DFT results

[DFT (r2SCAN)] CsRuTeO6 [Imma]: effective mass of electrons = 2.60 m₀
[DFT (r2SCAN)] AlH3 [Pnnm]: effective mass of electrons = 0.60 m₀
[r²SCAN+rVV10] CsAlP2Se2S5 [C2]: effective mass of electrons = 1.20 m₀
[hybrid DFT (HSE06)] BAl3P3Sb [Amm2]: effective mass of electrons = 0.34 m₀
[DFT (r2SCAN)] Li6Sr3Ta2O11 [Pmma]: effective mass of electrons = 1.40 m₀
[DFT (r2SCAN)] Li5PSe [P4/mmm], on the lattice of Li5PS: effective mass of electrons = 0.48 m₀
[r²SCAN+rVV10] Rb3NaS2 [Ibam]: effective mass of electrons = 0.34 m₀
[r²SCAN+U] GaVO₃ [Pnma, #62]: effective mass of electrons = 2.00 m₀
[DFT (r2SCAN)] Zn₆S₅O [Pm, #6]: effective mass of electrons = 0.22 m₀
[DFT (PBEsol)] Cd₂MgSTe₂ [Cm, #8]: effective mass of electrons = 0.12 m₀
[DFT-LDA] C₄H₈N₂O₄ [C2/m, #12], +1.2% shear deformation between [100] and [010] (remark: doubtful): effective mass of electrons = 1.79 m₀
[DFT (r2SCAN)] Sr₂CuO₂Se [P4/mmm, #123]: effective mass of electrons = 1.00 m₀